Simulation summary

| crystal | space group | functional | remark | result |
|---|---|---|---|---|
| tetragonal In2ZnHf3 | P4/mmm | r²SCAN | - | cell volume 120.7 Å³; number of atoms in the cell 6 |
| tetragonal InAu2Tb2 | P4/mbm | r²SCAN | - | volume of the unit cell 234.2 Å³; number of formula units Z 2 |
| galena (PbS) | Fm-3m | LDA | - | unit cell volume 199.9 Å³; number of formula units Z 4 |
| tetragonal RhRuZr4 | P4/mmm | r²SCAN | - | conventional cell volume (Z = 1) 114.9 Å³ |
| monoclinic Ba2GeP2 | P2_1/c | HSEsol | - | unit-cell volume (20 atoms) 574.6 Å³ |
| cubic LuAgK2Cl6 | Fm-3m | PBE+D3 | - | unit cell volume (Z = 4) 1153 Å³ |
| tetragonal Zn3LaSi | P4mm | MACE-MPA-0 (machine-learned potential) | - | volume of the unit cell (5 atoms) 95.88 Å³ |
| trigonal SnHfS2Se2 | P-3m1 | rVV10 | doubtful: it relaxed to a cell whose proportions differ from the given one's by over 8% | unit cell volume 147.6 Å³; number of atoms in the cell 6; volume per atom 24.61 Å³ |
| rhombohedral NbTaLiNaO6 | R3 | LDA | - | unit cell volume (hexagonal axes) 343.7 Å³; number of formula units Z 3; volume per atom 11.46 Å³ |
| Na2MgGeO4 | Pc | HSE | - | cell volume 214.9 Å³; number of atoms in the cell 16; volume per atom 13.43 Å³ |
| rhombohedral In2PSb | R3m | PET-OMAD-S (machine-learned potential) | - | volume of the conventional unit cell (hexagonal axes) 357.1 Å³; number of formula units Z 3 |
| orthorhombic Pb8SeS5Te2 | Fmm2 | HSE | - | cell volume 1881 Å³; number of formula units Z 4 |
| hexagonal BiSr3N | P6_3/mmc | r²SCAN | - | cell volume V (20 atoms) 582.4 Å³ |
| orthorhombic MnTlPO4 | Pna2_1 | r2SCAN+U | - | cell volume V (Z = 4) 435.4 Å³ |
| rhombohedral Mo2W3 | R-3m | r²SCAN | - | unit-cell volume (hexagonal axes) 237.1 Å³; number of formula units Z 3; volume per atom 15.80 Å³ |
| Heusler AlTaRu2 | Fm-3m | SCAN | - | unit cell volume (Z = 4) 229.8 Å³; volume per atom 14.36 Å³ |